Computed values

With DFT (r2SCAN), we obtain for FeNi2Ir3 [C2/m] an iron electric field gradient (V_zz) of -3.65 ×10²¹ V/m², a Fe-site field-gradient asymmetry parameter of 0.98, a nickel electric field gradient (V_zz) of -1.20 ×10²¹ V/m², a Ni-site field-gradient asymmetry parameter of 0.17, an abs(C_Q) for Ni of 4.70 MHz and a highest NQR transition frequency for Ni of 2.36 MHz. Calculations on Li2BeCl4 [Pnma] with DFT (r2SCAN) yield a beryllium electric field gradient (V_zz) of -0.071 ×10²¹ V/m², a Be-site field-gradient asymmetry parameter of 0.46, an abs(C_Q) for Be of 0.091 MHz and a highest NQR transition frequency for Be of 0.047 MHz. With DFT (r2SCAN), we obtain for Cu6NbVSe8 [P-42m] a niobium electric field gradient (V_zz) of 0.32 ×10²¹ V/m², a Nb-site field-gradient asymmetry parameter of 0.00, an abs(C_Q) for Nb of 2.48 MHz, a highest NQR transition frequency for Nb of 0.413 MHz, a vanadium electric field gradient (V_zz) of -0.187 ×10²¹ V/m² and a V-site field-gradient asymmetry parameter of 0.00. Calculations on C14H14Mn2N2O16P2 [P-1] with r2SCAN+rVV10 yield a nitrogen electric field gradient (V_zz) of -2.52 ×10²¹ V/m², a N-site field-gradient asymmetry parameter of 0.56, an abs(C_Q) for N of 1.24 MHz, a highest NQR transition frequency for N of 1.11 MHz, a manganese electric field gradient (V_zz) of 2.39 ×10²¹ V/m² and a Mn-site field-gradient asymmetry parameter of 0.61. With r2SCAN+rVV10, we obtain for C7H14ClNO6 [P-1] a nitrogen electric field gradient (V_zz) of 7.56 ×10²¹ V/m², a N-site field-gradient asymmetry parameter of 0.67, an abs(C_Q) for N of 3.73 MHz, a highest NQR transition frequency for N of 3.43 MHz, a chlorine electric field gradient (V_zz) of -3.19 ×10²¹ V/m² and a Cl-site field-gradient asymmetry parameter of 0.52. With DFT (r2SCAN), we obtain for Pt2NiAl [I4/mmm] a nickel electric field gradient (V_zz) of -8.56 ×10²¹ V/m², a Ni-site field-gradient asymmetry parameter of 0.11, an abs(C_Q) for Ni of 33.5 MHz, a highest NQR transition frequency for Ni of 16.8 MHz, an aluminum electric field gradient (V_zz) of 0.66 ×10²¹ V/m² and an Al-site field-gradient asymmetry parameter of 0.87. With DFT (r2SCAN), we obtain for Sc6MgRh5 [Immm] a magnesium electric field gradient (V_zz) of 0.36 ×10²¹ V/m², a Mg-site field-gradient asymmetry parameter of 0.99, an abs(C_Q) for Mg of 1.73 MHz and a highest NQR transition frequency for Mg of 0.459 MHz. Calculations on ScGe [Pnma] with DFT (r2SCAN) yield a scandium electric field gradient (V_zz) of 0.59 ×10²¹ V/m², a Sc-site field-gradient asymmetry parameter of 0.84, an abs(C_Q) for Sc of 3.16 MHz, a highest NQR transition frequency for Sc of 0.626 MHz, a germanium electric field gradient (V_zz) of -8.48 ×10²¹ V/m² and a Ge-site field-gradient asymmetry parameter of 0.00. Calculations on AgVICl6 [P1] with r2SCAN+rVV10 yield an iodine electric field gradient (V_zz) of 164 ×10²¹ V/m², an I-site field-gradient asymmetry parameter of 0.24, an abs(C_Q) for I of 2726 MHz and a highest NQR transition frequency for I of 808 MHz. With DFT (r2SCAN), we obtain for Sc8As3PSe4 [R-3m] an arsenic electric field gradient (V_zz) of -0.28 ×10²¹ V/m², an As-site field-gradient asymmetry parameter of 1, an abs(C_Q) for As of 2.12 MHz, a highest NQR transition frequency for As of 1.22 MHz, a phosphorus electric field gradient (V_zz) of 0.24 ×10²¹ V/m² and a P-site field-gradient asymmetry parameter of 0.00. With r2SCAN+U, we obtain for CdFeSnO4 [Imma] a cadmium electric field gradient (V_zz) of 1.81 ×10²¹ V/m², a Cd-site field-gradient asymmetry parameter of 0.58, an iron electric field gradient (V_zz) of 16.9 ×10²¹ V/m², a Fe-site field-gradient asymmetry parameter of 0.42, a tin electric field gradient (V_zz) of -8.89 ×10²¹ V/m² and a Sn-site field-gradient asymmetry parameter of 0.92. With DFT (r2SCAN), we obtain for BaAg4Au8 [I4/mmm] a barium electric field gradient (V_zz) of -0.78 ×10²¹ V/m², a Ba-site field-gradient asymmetry parameter of 0.00, an abs(C_Q) for Ba of 4.44 MHz, a highest NQR transition frequency for Ba of 2.22 MHz, a silver electric field gradient (V_zz) of 8.27 ×10²¹ V/m² and an Ag-site field-gradient asymmetry parameter of 0.53. Calculations on LaPd4Au [F-43m] with DFT (r2SCAN) yield a lanthanum electric field gradient (V_zz) of 0.00 ×10²¹ V/m², a palladium electric field gradient (V_zz) of -4.80 ×10²¹ V/m², a Pd-site field-gradient asymmetry parameter of 0.00, an abs(C_Q) for Pd of 76.5 MHz, a highest NQR transition frequency for Pd of 23.0 MHz and a gold electric field gradient (V_zz) of 0.00 ×10²¹ V/m². With r2SCAN+U, we obtain for NiSnF6 [R-3] a nickel electric field gradient (V_zz) of -0.186 ×10²¹ V/m², a Ni-site field-gradient asymmetry parameter of 0.00, an abs(C_Q) for Ni of 0.730 MHz, a highest NQR transition frequency for Ni of 0.365 MHz, a tin electric field gradient (V_zz) of -0.98 ×10²¹ V/m² and a Sn-site field-gradient asymmetry parameter of 0.00. Calculations on Ti2VZnN [P4/mmm] with DFT (r2SCAN) yield a nitrogen electric field gradient (V_zz) of -0.89 ×10²¹ V/m², a N-site field-gradient asymmetry parameter of 0.00, an abs(C_Q) for N of 0.440 MHz and a highest NQR transition frequency for N of 0.330 MHz. With DFT (r2SCAN), we obtain for BaSr4Pd2 [Ima2] a barium electric field gradient (V_zz) of 4.71 ×10²¹ V/m², a Ba-site field-gradient asymmetry parameter of 0.06, an abs(C_Q) for Ba of 26.9 MHz and a highest NQR transition frequency for Ba of 13.4 MHz. With DFT (r2SCAN), we obtain for Ce3CrN6 [Cmc21] a chromium electric field gradient (V_zz) of -5.10 ×10²¹ V/m², a Cr-site field-gradient asymmetry parameter of 0.35, an abs(C_Q) for Cr of 18.5 MHz and a highest NQR transition frequency for Cr of 9.44 MHz. With DFT (r2SCAN), we obtain for LiVO2F2 [P21/m] a lithium electric field gradient (V_zz) of 0.119 ×10²¹ V/m², a Li-site field-gradient asymmetry parameter of 0.29, an abs(C_Q) for Li of 0.115 MHz, a highest NQR transition frequency for Li of 0.058 MHz, a vanadium electric field gradient (V_zz) of 6.03 ×10²¹ V/m² and a V-site field-gradient asymmetry parameter of 0.91. Calculations on Hf2Zr4Ga3C3 [C2/c] with DFT (r2SCAN) yield a hafnium electric field gradient (V_zz) of 6.58 ×10²¹ V/m², a Hf-site field-gradient asymmetry parameter of 0.06, an abs(C_Q) for Hf of 536 MHz and a highest NQR transition frequency for Hf of 115 MHz. With r2SCAN+rVV10, we obtain for Cs3Cd2Cl4F3 [Imm2] a cadmium electric field gradient (V_zz) of 3.85 ×10²¹ V/m² and a Cd-site field-gradient asymmetry parameter of 0.61. With DFT (r2SCAN), we obtain for ZrNb2N [P4/nmm] a zirconium electric field gradient (V_zz) of -6.32 ×10²¹ V/m², a Zr-site field-gradient asymmetry parameter of 0.00, an abs(C_Q) for Zr of 26.9 MHz, a highest NQR transition frequency for Zr of 8.07 MHz, a nitrogen electric field gradient (V_zz) of -1.83 ×10²¹ V/m² and a N-site field-gradient asymmetry parameter of 0.00. Calculations on Zr2TiAuC [P4/mmm] with DFT (r2SCAN) yield a zirconium electric field gradient (V_zz) of -20.4 ×10²¹ V/m², a Zr-site field-gradient asymmetry parameter of 0.02, an abs(C_Q) for Zr of 86.9 MHz, a highest NQR transition frequency for Zr of 26.1 MHz, a titanium electric field gradient (V_zz) of -14.1 ×10²¹ V/m² and a Ti-site field-gradient asymmetry parameter of 0.00. With r2SCAN+rVV10, we obtain for YIn3Br6 [P21/c] an yttrium electric field gradient (V_zz) of -0.92 ×10²¹ V/m² and an Y-site field-gradient asymmetry parameter of 0.89. Calculations on CaYBi [I4/mmm] with r2SCAN+rVV10 yield a calcium electric field gradient (V_zz) of -2.02 ×10²¹ V/m², a Ca-site field-gradient asymmetry parameter of 0.00, an abs(C_Q) for Ca of 1.99 MHz, a highest NQR transition frequency for Ca of 0.427 MHz, an yttrium electric field gradient (V_zz) of -5.93 ×10²¹ V/m² and an Y-site field-gradient asymmetry parameter of 0.13.